Simulation summary

Within HSE06+D3, triclinic NiPt₁₇S₃₆ (space group P1̄) is found to have a volume of the unit cell (Z = 1) of 968.8 Å³.